1. W₃Ta (#10): revTPSS cell volume V 64.73 Å³, number of formula units Z 1, volume per atom 16.18 Å³
2. ZrPt2Si2 (I4/mmm): DFT (LDA) volume of the conventional unit cell (10 atoms) 154.8 Å³
3. beta-SnSe (Cmcm): vdW-DF3-opt2 unit cell volume (Z = 4) 212.5 Å³, volume per atom 26.56 Å³
4. NbNi3 (Pm-3m): optPBE-vdW unit cell volume 50.40 Å³, number of atoms in the cell 4
5. MoSiI₂Br₅ (#4): r²SCAN+U+rVV10 unit cell volume (Z = 2) 621.2 Å³
6. MnCoAl (P4/nmm): DFT (LDA) unit-cell volume 65.55 Å³, number of formula units Z 2, volume per atom 10.93 Å³
7. Sc3ZnN (P63/m): MACE-MPA-0 (machine-learned potential) unit-cell volume 176.4 Å³, number of formula units Z 2
8. BaPd₃Au₂ (#191): PET-OMat-S (machine-learned potential) unit cell volume 126.6 Å³, number of atoms in the cell 6
9. BiCmCl6 (P-3): r²SCAN+rVV10 volume of the conventional unit cell (16 atoms) 396.0 Å³
10. Co₅NiAl₆ (#65): DFT-r2SCAN volume of the conventional unit cell (24 atoms) 271.7 Å³
11. PbHgSTe (#25): DFT (LDA) unit cell volume 266.7 Å³, number of atoms in the cell 8, volume per atom 33.33 Å³
12. Ga₃PAs₂ (#156): DFT-PBE cell volume V 136.3 Å³, number of atoms in the cell 6, volume per atom 22.72 Å³
13. C₂H₅N₁₁O₂ (#2): HSE06+D3 cell volume V (Z = 2) 419.1 Å³, volume per atom 10.48 Å³
14. MgAl (#63): DFT-r2SCAN cell volume V (8 atoms) 154.2 Å³, volume per atom 19.28 Å³
15. Rh₇Pt₅ (#12): DFT-r2SCAN unit cell volume 346.3 Å³, number of atoms in the cell 24
16. CrCl2 (Pnnm): PET-OMat (a learned potential that was trained on PBE), at its own relaxed structure and not DFT's cell volume V (6 atoms) 151.6 Å³, volume per atom 25.26 Å³
17. HfTiSi₂ (#11): PET-MAD-S 1.6 (machine-learned potential) cell volume 127.4 Å³, number of atoms in the cell 8
18. Ti3CN2 (C2/m): DFT-PBEsol volume of the unit cell (24 atoms) 227.4 Å³, volume per atom 9.476 Å³
19. Cu8SnS6 (Pmn21): DFT-HSE06 unit-cell volume 531.6 Å³, number of atoms in the cell 30
20. Li₄Ce₃Sn₄ (#71): DFT-r2SCAN cell volume V (22 atoms) 537.2 Å³
21. InBi (P4/mmm): DFT-r2SCAN unit cell volume (2 atoms) 59.66 Å³
22. double perovskite Ca₂CrSbO₆: r²SCAN+U cell volume V (20 atoms) 229.4 Å³
23. MgZnTe₂ (#115): DFT-PBE unit-cell volume 127.8 Å³, number of formula units Z 1
24. CsY2H7 (Cmmm): DFT-PBEsol cell volume V 327.5 Å³, number of atoms in the cell 20